First-principles data

DFT (r2SCAN) run on KV5S8 (potassium vanadium sulfide) (space group Cm), calculated at 300 K finished: κ_L along a = 2.6 W/(m·K), κ_L,b = 6.4 W/(m·K), c-axis lattice thermal conductivity = 2.4 W/(m·K)